Calculated properties

LuCuO2 (R-3m) / r²SCAN / mean linear thermal expansion at 300 K in the full quasi-harmonic approximation by r2SCAN: 2.0 10⁻⁶/K / share of the positive part of the expansion at 300 K that modes with a negative Grüneisen parameter cancel, by r2SCAN: 62 % / lowest thermal expansion in any direction at 300 K by r2SCAN: -1.2 10⁻⁶/K / highest thermal expansion in any direction at 300 K by r2SCAN: 3.6 10⁻⁶/K
Th6Mn23-type Zr$_{6}$Fe$_{23}$ / r²SCAN / mean linear thermal expansion at 300 K in the full quasi-harmonic approximation by r2SCAN: 9.8 10⁻⁶/K / share of the positive part of the expansion at 300 K that modes with a negative Grüneisen parameter cancel, by r2SCAN: 0.00 %
Bi2Sb2Te3 (R-3m) / r2SCAN+rVV10 / mean linear thermal expansion at 300 K in the full quasi-harmonic approximation by r2SCAN: 18.3 10⁻⁶/K / share of the positive part of the expansion at 300 K that modes with a negative Grüneisen parameter cancel, by r2SCAN with dispersion forces: 0.00 %